First-principles data

Formula; Space group; System; Method; Remark; Result
clinopyroxene CaZnGe2O6; -; at T = 300 K; r2SCAN; -; "lattice thermal conductivity (a) 3.8 W/(m K); lattice thermal conductivity (b) 3.1 W/(m K); lattice thermal conductivity (c) 5.2 W/(m K)"
K2Ti4O9; C2/m, monoclinic; at T = 600 K; r2SCAN; -; "lattice thermal conductivity (a) 0.97 W/(m K); lattice thermal conductivity (b) 2.6 W/(m K); lattice thermal conductivity (c) 1.7 W/(m K)"
Ca2W3O8; Cm, monoclinic; at T = 600 K; r2SCAN+U; -; "lattice thermal conductivity (a) 3.5 W/(m K); lattice thermal conductivity (b) 5.4 W/(m K); lattice thermal conductivity (c) 6.1 W/(m K)"
Ba2Cu2HfS5; C2/m; at 300 K; r2SCAN; -; "lattice thermal conductivity 2.0 W/(m K); isotopically pure lattice thermal conductivity 2.0 W/(m K); lattice thermal conductivity in 100 nm grains 1.6 W/(m K); lattice thermal diffusivity 1.2 mm²/s; isochoric heat capacity 1.74 MJ/(m³ K); heat capacity weighted anharmonic linewidth percent of frequency 4.3"
Tb3GaO6; Cmc21, orthorhombic; at T = 300 K; r2SCAN; -; "lattice thermal conductivity (a) 5.4 W/(m K); lattice thermal conductivity (b) 4.7 W/(m K); lattice thermal conductivity (c) 7.2 W/(m K)"
CaBi2MnO6; R3, rhombohedral; at T = 300 K; r2SCAN+U; -; "lattice thermal conductivity (a) 1.8 W/(m K); lattice thermal conductivity (b) 1.8 W/(m K); lattice thermal conductivity (c) 1.6 W/(m K)"
Mg2BN2Cl; Pbca; at 600 K; r2SCAN; -; "lattice thermal conductivity 1.6 W/(m K); isotopically pure lattice thermal conductivity 1.6 W/(m K); lattice thermal conductivity in 100 nm grains 1.5 W/(m K); lattice thermal diffusivity 0.63 mm²/s; isochoric heat capacity 2.56 MJ/(m³ K); heat capacity weighted anharmonic linewidth percent of frequency 6.6"
Ca(ClO2)2; Ccce, orthorhombic; at T = 300 K; r2SCAN+rVV10; -; "lattice thermal conductivity (a) 6.1 W/(m K); lattice thermal conductivity (b) 1.3 W/(m K); lattice thermal conductivity (c) 5.0 W/(m K)"
Na2PdP2O7; C2/c, monoclinic; at T = 600 K; r2SCAN; -; "lattice thermal conductivity (a) 1.2 W/(m K); lattice thermal conductivity (b) 1.0 W/(m K); lattice thermal conductivity (c) 1.3 W/(m K)"
CuNiP2O7; C2, monoclinic; at T = 300 K; r2SCAN+U; -; "lattice thermal conductivity (b) 1.7 W/(m K); lattice thermal conductivity (c) 1.6 W/(m K)"
K3Gd(PO4)2; P21/m, monoclinic; at T = 300 K; r2SCAN; -; "lattice thermal conductivity 1.2 W/(m K); isotopically pure lattice thermal conductivity 1.2 W/(m K); lattice thermal conductivity in 100 nm grains 1.1 W/(m K); lattice thermal diffusivity 0.56 mm²/s; isochoric heat capacity 2.14 MJ/(m³ K); heat capacity weighted anharmonic linewidth percent of frequency 3.9"
AlSe; P63mc, hexagonal; at T = 300 K; r2SCAN+rVV10; -; "lattice thermal conductivity 24 W/(m K); isotopically pure lattice thermal conductivity 28 W/(m K); lattice thermal conductivity in 100 nm grains 11 W/(m K); lattice thermal diffusivity 16 mm²/s; isochoric heat capacity 1.48 MJ/(m³ K); heat capacity weighted anharmonic linewidth percent of frequency 0.61"
Ca2PtN2; I4/mmm, tetragonal; at T = 300 K; r2SCAN; -; "lattice thermal conductivity 9.7 W/(m K); isotopically pure lattice thermal conductivity 9.8 W/(m K); lattice thermal conductivity in 100 nm grains 5.5 W/(m K); lattice thermal diffusivity 4.5 mm²/s; isochoric heat capacity 2.17 MJ/(m³ K); heat capacity weighted anharmonic linewidth percent of frequency 1.2"
Sr2MgP2; Cmc21, orthorhombic; at T = 300 K; r2SCAN+rVV10; -; "lattice thermal conductivity (a) 4.8 W/(m K); lattice thermal conductivity (b) 2.7 W/(m K); lattice thermal conductivity (c) 3.4 W/(m K)"
Ba3Mn2S6; I4/mmm, tetragonal; at T = 300 K; r2SCAN+rVV10; "metallic, and in good metals electrons carry most of the heat; the lattice part leaves out scattering by electrons, so may be too high"; "lattice thermal conductivity 1.9 W/(m K); isotopically pure lattice thermal conductivity 2.0 W/(m K); lattice thermal conductivity in 100 nm grains 1.6 W/(m K); lattice thermal diffusivity 1.3 mm²/s; isochoric heat capacity 1.55 MJ/(m³ K); heat capacity weighted anharmonic linewidth percent of frequency 2.6"
CaSn4Te5; Immm, orthorhombic; at T = 300 K; r2SCAN+rVV10; -; "lattice thermal conductivity (a) 1.1 W/(m K); lattice thermal conductivity (b) 1.8 W/(m K); lattice thermal conductivity (c) 0.88 W/(m K)"